Computed values

La8CoNiRh2 [Cmmm] | r²SCAN | magnetic moment per atom 0.00 μB per atom
AgIrF6 [R-3] | r²SCAN | magnetic moment per atom 0.00 μB per atom